DFT results

r²SCAN with HSE06 band edges run on Mg2ZnSeS2 (space group Cmc21), aluminum at the zinc position (Al(Zn)) (remark: further charges may be stable) finished: number of unpaired spins in charge state +1 = 0.00, number of unpaired spins in charge state 0 = 1
DFT-PBEsol run on NbZrC (space group P3m1) finished: ρ_0λ within the basal plane = 8.685 10⁻¹⁶ Ω m², ρλ along the c-axis = 11.06 10⁻¹⁶ Ω m²
r²SCAN+U run on Cs2WBrF6 (space group C2/m) finished: total magnetic moment per atom = 0.1 μB per atom
DFT-r2SCAN run on LaIr2Ga5 (space group Immm) finished: ρ × λ (worst axis) = 19.9 ×10⁻¹⁶ Ω m²
DFT-HSE06 run on YNbIr2Sb2 (space group Pmn21) finished: calculated lowest direct bandgap = 1.69 eV, calculated SOC-corrected band gap = 1.09 eV, calculated SOC-corrected minimum direct gap = 1.59 eV
DFT (LDA) run on Ta3CoBi (space group P21/m) (remark: doubtful: it includes the strain energy of another functional's geometry) finished: formation energy from the elements = 0.1 eV/atom
DFT-r2SCAN run on RhInBi (space group F-43m) (remark: metallic, and in good metals electrons carry most of the heat) finished: B/G ratio = 3.45, speed of longitudinal sound waves = 3.65 km/s, v_t = 1.67 km/s, average elastic wave velocity v_m = 1.88 km/s, Debye temperature T_D = 197 K, κ_min = 0.48 W/(m K)
DFT-r2SCAN run on TiVAl2 (space group I4/mmm) finished: d ln μ/d ln V of the magnetic moment μ = 3.27, inverse volume compressibility = 115 GPa
DFT-r2SCAN run on LaMg5Ni (space group Cmcm) finished: lightness (L*) = 85, colour parameter a* = 0.00, CIE b* = -1, chroma (C*_ab) = 1
r²SCAN+rVV10 run on R-3m RbHoSe2(0001) on I-42m Cu2CdSnTe4(101) finished: W_sep = 0.360 J/m², shortest interfacial contact distance = 3.55 Å, interface dipole barrier = -2.94 eV
r²SCAN+rVV10 run on P3221 SiO2(10-10) on I41/amd ScPO4(110) finished: shortest interfacial contact distance = 1.68 Å
r²SCAN+rVV10 run on Y2SiTe (space group R-3m) finished: plasma frequency ω_p = 1.96 eV, rms band velocity at the Fermi level = 5.84 ×10⁵ m/s, product of resistivity and mean free path = 76.6 ×10⁻¹⁶ Ω m², plasma frequency along the direction where it is lowest = 1.75 eV, largest principal plasma frequency = 2.05 eV, product of resistivity and electron mean free path along the most favourable axis = 71.2 ×10⁻¹⁶ Ω m²